Within SevenNet-l3i5 (machine-learned potential), tetragonal LiCd2Al2 in P4/nmm is found to have a cell volume (10 atoms) of 220.4 Å³.